DFT results

formula, space group, case, experiment, functional, remark, result
Ba-Pd compound Ba₂Pd, Pnnm, -, -, r²SCAN, -, mean Bader basin volume (Ba) 43.2 Å³; mean Bader basin volume (Pd) 48.5 Å³
M'-type ytterbium tantalate, -, -, -, HSE, -, calculated band gap 4.61 eV
27R-silicon carbide, -, "P incorporated on the Si sublattice (PSi), site at 0 0 0.3, multiplicity 3, Wyckoff letter a", "SiC (4H, P63mc): defect level below the conduction band = 53 meV (for P, 300 K, donor, hexagonal site); SiC (6H, P63mc): defect level below the conduction band = 80 meV (for P, donor, hexagonal site)", r²SCAN with HSE06 band edges, -, transition level above valence band (+1/0) 2.86 eV; transition level below conduction band (+1/0) 0.06 eV
ordered ZnSe₀.₂S₀.₈, P3m1, -, -, r²SCAN, -, largest Pockels coefficient 2.03 pm/V; largest n3r 27.0 pm/V; largest n3r over the permittivity along the field 3.02 pm/V
ordered Na₀.₂₅Li₀.₇₅O, Cm, -, -, r²SCAN, -, volume 10.1 Å³/atom
PbSe, Cmcm, electrons, -, HSE06 + SOC, -, "highest power factor over relaxation time (with a coefficient of at least 100 microvolt per K, 300 K) 15 ×10¹⁰ W/(m K² s)"
Pb₇SBr₁₂, R3̄, -, -, r²SCAN+rVV10, -, calculated least direct gap 2.49 eV; calculated band gap with spin-orbit coupling 1.88 eV
LaMoO₄ (lanthanum molybdenum oxide), Cmcm, -, -, HSE, -, electronic permittivity 4.19; refractive index 2.05; birefringence 0.189; reflectance below the gap 0.118; electronic polarisability 11.3 Å³ per formula unit
Ti-Co-Au compound TiCo₄Au, F4̄3m, -, -, r²SCAN+rVV10, doubtful, volume 12.6 Å³/atom
Ba₃OsN₃ (barium osmium nitride), P6₃/m, 189Os Mössbauer effect, -, r²SCAN, -, isomer shift against a source of ¹⁸⁹Ir (Os) -2.24 mm/s
Hf6PdSe2, P-62m, -, -, r²SCAN, -, field gradient Vzz (Se) -4.02 ×10²¹ V/m²; field gradient's asymmetry (Se) 0.00
Ti₃SiC, Cmcm, -, -, "PBEsol+DMFT at 600 K with a fixed double counting, paramagnetic", -, "paramagnet's gap by DMFT 0.0 eV; mass enhancement by DMFT 1.16; electronic heat capacity coefficient γ by DMFT, per formula unit 9.1 mJ/(mol K²); largest instantaneous local moment along one axis by DMFT 1.60 μB; paramagnet's largest lasting local moment along one axis by DMFT 0.11 μB"
Y8GaTe4Se3, R-3m, -, -, r²SCAN+rVV10, -, interband ε2 (3 eV) 4.6; interband ε2 (5 eV) 8.2
KAsIF3, P-1, -, -, r²SCAN, -, energy of formation -2.12 eV/atom
MgHg₂S₃ (magnesium mercury sulfide), Cmc2₁, -, -, r²SCAN and r²SCAN+rVV10, -, refractive indices for light polarised (along a) 2.492; refractive indices for light polarised (along b) 2.502; refractive indices for light polarised (along c) 2.521
Zr4VCN4, I4mm, "(110) surface, 6.8 Å film", -, r²SCAN+rVV10, -, density of states within about 0.2 eV of the Fermi level 0.275 states/eV per atom; spin polarisation near the Fermi level 12.09 %; largest spin moment on one atom 1.485 μB
Ni-Rh-Pt compound Ni₂RhPt₃, Cmmm, -, -, r²SCAN, -, energy of formation -0.09 eV/atom
BaSrGaGeN, P2₁/m, -, -, r²SCAN+rVV10, -, rms displacement along one axis at 0 K (Ba) 0.039 Å; rms displacement along one axis at 0 K (Sr) 0.044 Å; rms displacement along one axis at 0 K (Ga) 0.043 Å; rms displacement along one axis at 0 K (Ge) 0.045 Å; rms displacement along one axis at 0 K (N) 0.066 Å
SrNi₂Si (strontium nickel silicide), Pmmn, -, -, r²SCAN, without LO-TO splitting, top optical phonon 397 cm-1
Zr₃ZnN (zirconium zinc nitride), Cmcm, "(110)-oriented surface, 12.7-Å-thick slab", -, GGA-PBEsol, -, surface energy 2.22 J/m2
ScNi2 on AlAs(001), -, -, -, r²SCAN with HSE06 band edges, this method failed its lab check, electron barrier 0.65 eV; hole barrier 1.34 eV
CsBaPSe₄, P2₁/m, -, -, r²SCAN+rVV10 shifted to the HSE06 gap, -, calculated onset above band gap 0.37 eV; onset of direct absorption at 10 per μm 3.51 eV; direct absorption at 589 nm 0.00 per μm; efficiency of an ideal solar cell 0.5 μm thick by direct absorption 8.6 %
CsMgH₃ (cesium magnesium hydride), R3̄m, -, -, "r²SCAN with independent particles and HSE06's gap, at long wavelengths", -, long-wave birefringence by independent particles 0.003; long-wave refractive index by independent particles 1.81
ZrTaO₄ (zirconium tantalum oxide), I4₁md, -, -, HSE, -, sizes of the largest moments within atomic spheres (Ta) 0.28 μB
CsCdTiCl₆ (cesium cadmium titanium chloride), C2, -, -, r²SCAN+U+rVV10, -, mean Bader basin volume (Cs) 38.9 Å³; mean Bader basin volume (Cd) 15.8 Å³; mean Bader basin volume (Ti) 9.6 Å³; mean Bader basin volume (Cl) 32.1 Å³
AgMoO2(PO4), P21/c, -, -, r²SCAN, -, distance to the next valence band 0.00 eV
Ba4AsCl5, Immm, -, -, r²SCAN+rVV10 shifted to the HSE06 gap, -, calculated onset above band gap 0.00 eV; onset of direct absorption at 10 per μm 3.10 eV; direct absorption at 589 nm 0.00 per μm; efficiency of an ideal solar cell 0.5 μm thick by direct absorption 17.2 %
GeAs, R3m, -, -, r²SCAN+rVV10, "may be too low, without LO-TO splitting", highest phonon frequency 318 cm-1
Sc₃GaC (scandium gallium carbide), Pm3̄m, -, -, r²SCAN + SOC, "The undoped crystal's own electrons and holes change the coefficient by 10 μV/K or more up to 10²⁰ per cm³ at 300 K, up to 10²⁰ at 600 K and up to 10²¹ at 900 K, and the second set's often at heavier doping and lower temperature too. Those values, of which some even have their sign reversed, hang on the overlap, and on giving electrons and holes the same relaxation time. r2SCAN can close a real gap. HSE06 gives these bands no gap", undoped Seebeck coefficient with scattering by density of states (300 K) 21 μV/K; undoped Seebeck coefficient with scattering by density of states (600 K) 11 μV/K; undoped Seebeck coefficient with scattering by density of states (900 K) -3 μV/K
Ta₄SiC₂As, P6̄m2, -, -, r²SCAN, -, "electrons per atom (filled shells, As 4s) 1.5; band centre from the Fermi level (filled shells, As 4s) -12.44 eV; electrons per atom (filled shells, As 4p) 3.7; band centre from the Fermi level (filled shells, As 4p) -4.56 eV"
zinc-blende indium arsenide, -, -, band gap = 0.36 eV (zinc blende), HSE06+D3, -, calculated band gap 0.60 eV
P6₃/mmc WSe₂ (0001) with an I4/mmm Ba₂ZrS₄ (110) overlayer, -, -, -, r²SCAN+rVV10, -, work of separation 0.220 J/m²; shortest distance across 3.16 Å; interface dipole -0.0407 eV